formula & symmetry & functional & result \\
\hline
K$_{3}$Tl$_{3}$VBr$_{8}$ & No. 166 & r2SCAN with spin–orbit coupling & MAE density -0.0063 MJ/m³; magnetization due to electron spin 0.06 T \\
Ni$_{5}$Rh$_{2}$Pt$_{5}$ & No. 12 & r2SCAN with spin–orbit coupling & MAE density 2.55 MJ/m³; E$_{MCA}$ 0.36 meV per magnetic atom; anisotropy field B$_{a}$ 10 T; dimensionless magnetic hardness (κ) 2.90; theoretical maximum energy product 76 kJ/m³; magnetization due to electron spin 0.62 T \\
NbFeB & No. 62 & r2SCAN with spin–orbit coupling & MAE density 0.72 MJ/m³; E$_{MCA}$ 0.15 meV per magnetic atom; anisotropy field B$_{a}$ 2.7 T; dimensionless magnetic hardness (κ) 1.43; theoretical maximum energy product 89 kJ/m³; magnetization due to electron spin 0.67 T \\
MnTiSe$_{3}$ & No. 11 & r2SCAN with spin–orbit coupling & MAE density 0.036 MJ/m³; E$_{MCA}$ 0.012 meV per magnetic atom \\